Calculations on CoF2 in P42/mnm with HSE06+D3 (remark: D3 may have made this false) yield a unit cell volume of 69.60 Å³ and a number of formula units Z of 2.
Calculations on Cd2HfGeO6 in R3, no. 146 with PBE yield a unit cell volume (hexagonal axes, 30 atoms) of 354.8 Å³.